Simulation summary

rhombohedral Co4P4SSe3 (R3)
functional: DFT (LDA)
remark: doubtful: it includes the strain energy of another functional's geometry
mixing enthalpy with respect to P213 CoPS and P213 CoPSe: 12.45 meV atom⁻¹